Computed values

## CuSnO2 in I4mm
DFT (LDA) results
volume of the conventional unit cell (Z = 2): 117.9 Å³
volume per atom: 14.74 Å³

## PbMnIn2I6 in R3
r2SCAN+U+rVV10 results
volume of the conventional unit cell (hexagonal axes): 1218 Å³
number of formula units Z: 3
volume per atom: 40.61 Å³

## Zn3AlGaO6 in Pm
SevenNet-l3i5 (machine-learned potential) results
volume of the conventional unit cell (22 atoms): 247.1 Å³
volume per atom: 11.23 Å³

## GaAl2BN4 in Pm
DFT-PBE results
volume of the conventional unit cell (8 atoms): 77.78 Å³

## TlCrGe2Cl8 in P-3
r2SCAN+U+rVV10 results
volume of the conventional unit cell (12 atoms): 298.9 Å³

## Ti6Nb2V in C2/m
DFT (r2SCAN) results
volume of the conventional unit cell (Z = 4): 622.1 Å³

## HgCd4S5 in R3m
r2SCAN+rVV10 results
volume of the conventional unit cell (hexagonal axes): 754.2 Å³
number of formula units Z: 3

## aluminum nitride (AlN) in R3m
DFT (r2SCAN) results
volume of the conventional unit cell (hexagonal axes): 312.7 Å³
number of formula units Z: 15
volume per atom: 10.42 Å³

## BaRhAg2 in R3m
DFT-PBEsol results
volume of the conventional unit cell (hexagonal axes, Z = 3): 297.4 Å³
volume per atom: 24.78 Å³

## NbSiC2 in P63mc
SevenNet-l3i5 (machine-learned potential) results
volume of the conventional unit cell (8 atoms): 99.33 Å³
volume per atom: 12.42 Å³

## CuNbO3 in R-3c
DFT-PBE results
volume of the conventional unit cell (hexagonal axes, Z = 6): 338.5 Å³
volume per atom: 11.28 Å³

## FeCuSb2Te2 in Pmc21
PET-OMat-S (machine-learned potential) results
remark: not the ground state
volume of the conventional unit cell: 354.8 Å³
number of atoms in the cell: 12
volume per atom: 29.57 Å³

## Ru5Si3 in Pbam
DFT-PBEsol results
volume of the conventional unit cell (16 atoms): 204.1 Å³
volume per atom: 12.76 Å³

## IrAsSe in P213
r2SCANh results
volume of the conventional unit cell: 210.8 Å³
number of atoms in the cell: 12

## CoPtSi4 in P4/mmm
DFT (LDA) results
volume of the conventional unit cell (Z = 1): 83.32 Å³

## Na3Ti2TcO9 in P21/c
DFT (r2SCAN) results
volume of the conventional unit cell (60 atoms): 651.6 Å³

## RbAgC2 in P4/mmm
MACE-MPA-0 (machine-learned potential) results
volume of the conventional unit cell (4 atoms): 108.4 Å³

## Sc4Ag4Al3In in Imm2
hybrid DFT (HSE06) results
volume of the conventional unit cell (24 atoms): 468.6 Å³

## HgZnSe2 in I-42d
DFT-PBEsol results
volume of the conventional unit cell: 406.9 Å³
number of formula units Z: 4

## Fe3Rh2PdNi6 in Pmm2
hybrid DFT (HSE06) results
volume of the conventional unit cell (12 atoms): 146.8 Å³
volume per atom: 12.23 Å³

## Fe2P-type Pt2Ge in P-62m
hybrid DFT (HSE06) results
volume of the conventional unit cell (9 atoms): 137.8 Å³

## W2V2CN3 in Cmmm
hybrid DFT (HSE06) results
volume of the conventional unit cell: 150.2 Å³
number of atoms in the cell: 16

## Li6IrO6 in R-3
DFT (r2SCAN) results
volume of the conventional unit cell (hexagonal axes): 361.1 Å³
number of atoms in the cell: 39

## NaLiTe2 in P63/mmc
MACE-MPA-0 (machine-learned potential) results
volume of the conventional unit cell: 243.0 Å³
number of formula units Z: 2
volume per atom: 30.37 Å³